r2SCAN+SOC run on C4H5N3I2 (P-1, No. 2) finished: spin-splitting energy ΔE (VB) = 0.00 meV, α (VB spin splitting) = 0.00 eV Å, conduction-band spin splitting = 0.00 meV, conduction-band spin-splitting constant α = 0.00 eV Å
r2SCAN shifted to the HSE06 gap run on GeSi (C2/m) finished: computed optical absorption onset relative to Eg = 0.43 eV, direct absorption onset at α = 10 μm⁻¹ = 2.33 eV, direct-transition absorption coefficient α(589 nm) = 3.6 per μm, ideal solar conversion efficiency of a 0.5 micron thick PV cell without phonon-assisted absorption = 20.3 %